crystal & symmetry & case & theory & result & measured \\
\hline
cubic BaSi2 & - & temperature: 300 K & r²SCAN & lattice thermal conductivity κ_L 3.8 W/(m K); lattice thermal conductivity without isotope scattering 3.8 W/(m K); lattice thermal conductivity at a grain size of 100 nm 2.3 W/(m K); phonon thermal diffusivity D_ph 2.5 mm²/s; constant-volume volumetric heat capacity ρc_v 1.49 MJ/(m³ K); specific-heat-weighted anharmonic phonon linewidth in percent of frequency 1.6 & BaSi2 (Pnma): thermal conductivity 1.55 W/(m K) (293 K, approximate) \\
KPbScCl6 & P-31c, No. 163 & - & r2SCAN+rVV10 & ΔH_f -2.11 eV per atom & - \\
K3RuO4F & I4/mcm, No. 140 & - & HSE06 & calculated smallest valence-to-conduction band separation at the same k-point 2.73 eV & - \\
ScNi5Al4 & P4/mmm, No. 123 & - & r²SCAN & ΔH_f -0.62 eV per atom & - \\